DFT results

- Mg₄AlSn (P4/mmm, tetragonal): rVV10 volume of the unit cell (Z = 1) 153.5 Å³
- VWSi2 (Pm): DFT (r2SCAN) volume of the unit cell 378.8 Å³, number of atoms in the cell 28
- TiTa₂GeC₄ (R3m, rhombohedral): PET-OMAD-S (machine-learned potential) volume of the unit cell (hexagonal axes) 253.7 Å³, number of formula units Z 3
- KNa2AgO2 (I4mm): DFT-PBE volume of the unit cell (Z = 2) 230.3 Å³
- Fe3Zn (R-3m): DFT (r2SCAN) volume of the unit cell (hexagonal axes) 144.9 Å³, number of formula units Z 3
- Pb₂SbI (R3̄m, rhombohedral): revTPSS volume of the unit cell (hexagonal axes) 426.7 Å³, number of formula units Z 3, volume per atom 35.56 Å³
- Ca₃Ir₂B (C2/c, monoclinic): DFT (r2SCAN) volume of the unit cell (Z = 4) 525.4 Å³
- Ca₃PbBr₈ (P6₃mc, hexagonal): r2SCAN+rVV10 volume of the unit cell 822.0 Å³, number of formula units Z 2
- Gd₂C (P3̄m1, trigonal): DFT (r2SCAN) volume of the unit cell 70.38 Å³, number of formula units Z 1, volume per atom 23.46 Å³
- Zn₆S₅ (I4̄m2, tetragonal): DFT (r2SCAN) volume of the unit cell (Z = 2) 460.0 Å³
- VSnS₂Se₂ (Pm, monoclinic): DFT (LDA) volume of the unit cell 122.6 Å³, number of formula units Z 1
- Mg₂Zn₃Sb₄O₁₅ (P3c1, trigonal): DFT (r2SCAN) volume of the unit cell 520.3 Å³, number of atoms in the cell 48, volume per atom 10.84 Å³